First-principles data

RbClO4 [I41/amd]; r²SCAN+rVV10; cell volume 377.8 Å³; number of formula units Z 4; volume per atom 15.74 Å³
Ag₂CuSiSe₄ [I-42m]; SevenNet-0 (machine-learned potential); cell volume 389.6 Å³; number of formula units Z 2
CaPdAl₂ [Pnma]; r²SCAN; cell volume 633.3 Å³; number of formula units Z 8
SrAu₂AgAl₂ [C2/m]; HSE06; cell volume (Z = 2) 256.9 Å³
HfTi₃CN₃ [Pm-3m]; r²SCAN; cell volume (8 atoms) 81.92 Å³
TlGaF₆ [R-3]; HSE06; cell volume (hexagonal axes) 343.5 Å³; number of formula units Z 3
Ba₂BiO₃I [P2₁/m]; r²SCAN+rVV10; cell volume (14 atoms) 362.5 Å³
Ga₅P₃As₂ [C2]; GFN1-xTB (tight binding); cell volume 460.7 Å³; number of formula units Z 2
HgAuSCl [Pbcm]; r²SCAN+D3; cell volume (Z = 4) 404.5 Å³
Y₂Sc₄AlGaN₈ [P1]; PET-MAD-S 1.6 (machine-learned potential); cell volume 187.5 Å³; number of formula units Z 1
NiV(OH)₆ [P1]; r²SCAN+U+rVV10; cell volume 99.40 Å³; number of atoms in the cell 14
In₃As₂Sb [P3m1]; r²SCAN; cell volume 184.1 Å³; number of atoms in the cell 6
AgYTe₂ [R3m]; r²SCAN+SOC; cell volume (hexagonal axes, 12 atoms) 440.3 Å³
BaTiO3 [Amm2]; HSE06; cell volume 129.4 Å³; number of formula units Z 2
In₃AsSb₂ [P6₃mc]; PET-OMat-S (machine-learned potential); cell volume 410.9 Å³; number of formula units Z 2
V₆CN₅ [Amm2]; PBEsol; cell volume 218.6 Å³; number of formula units Z 2